Calculated properties

We ran DFT (r2SCAN) on CdHg4Se2Te3 (Imm2) ((010) biaxial strain, ε = +1%) and found that its strain-induced change in total energy is 1.358 meV per atom and its average in-plane stress (σxx + σyy)/2 (tensile > 0) is 0.668 GPa.
We ran TPSS on wurtzite cadmium selenide (P6_3mc) ((10-10) biaxial strain, ε = +1%) and found that its strain-induced change in total energy is 1.063 meV per atom and its average in-plane stress (σxx + σyy)/2 (tensile > 0) is 0.631 GPa.
We ran PET-OMAD-S (machine-learned potential) on MgZr2Rh (P4mm) (+1.5% uniaxial strain along [110]) and found that its strain-induced change in total energy is 1.897 meV per atom and its axial stress under uniaxial loading (tensile positive) is 1.961 GPa.
When hexagonal molybdenum disilicide (uniaxial strain ε = +3% along [0001]) is calculated with DFT-PBEsol, the strain-induced change in total energy is 12.76 meV per atom and the axial stress under uniaxial loading (tensile positive) is 10.02 GPa.
We ran DFT-PBEsol on BiLi4K2Sb (Pmm2) (under uniaxial strain of -2.25% in the [001] direction, other dimensions fixed) and found that its strain-induced change in total energy is 0.879 meV per atom and its axial stress under uniaxial loading (tensile positive) is -0.460 GPa.
When ZnCoSr2O2Se2 (P3m1) (uniaxial strain ε = -1% along [11-20]) is calculated with DFT-PBEsol (remark: not the ground state), the strain-induced change in total energy is 0.443 meV per atom and the axial stress under uniaxial loading (tensile positive) is -0.763 GPa.
We ran MACE-MPA-0 (machine-learned potential) on Sn2CuNiPd4 (Pmmm) (shear strain of +4.5% between the [010] and [001] directions) and found that its strain-induced change in total energy is 5.967 meV per atom and its shear stress is 2.737 GPa.
When SnHf2SSe5 (P3m1) (uniaxial strain ε = +1.6% along [11-20]) is calculated with PET-OMAD-S+D3(BJ) (machine-learned potential), the strain-induced change in total energy is 1.840 meV per atom and the axial stress under uniaxial loading (tensile positive) is 1.618 GPa.